Computed values

cesium mercury gallium fluoride (CsHg2GaF6) [I-4, #82] / HSE / cell volume: 457.8 Å³ / number of formula units Z: 2 / volume per atom: 22.89 Å³
chromium iron antimonide (CrFeSb4) [P2/m, #10] / r²SCAN / cell volume: 131.9 Å³ / number of formula units Z: 1